RuAl(110) on SrO(110) (rock salt structure) by r2SCAN+rVV10 (remark: this method failed a lab check: a work of adhesion's change between two substrates) -> ideal work of separation 1.51 J/m^2, adhesion work (no more than twice the surface energy of the metal) 1.51 J/m^2, wetting angle 116 deg